According to HSE06, uranic oxide (UO₃) (Pm3̄m) has a K_HSE06 of 179 GPa, a shear modulus (HSE06) of 73 GPa and a Young's modulus E from the HSE06 hybrid functional of 192 GPa.
At the HSE06+D3 level, MoP₂S₂ (P3m1) (remark: relaxed again to a c axis 6% shorter than its try's) shows a K_HSE06 of 56 GPa, a shear modulus (HSE06) of 41 GPa and a Young's modulus E from the HSE06 hybrid functional of 100 GPa.
According to HSE06, K2VO(SO4)2 (Cc) has a K_HSE06 of 28 GPa, a shear modulus (HSE06) of 16 GPa and a Young's modulus E from the HSE06 hybrid functional of 40 GPa.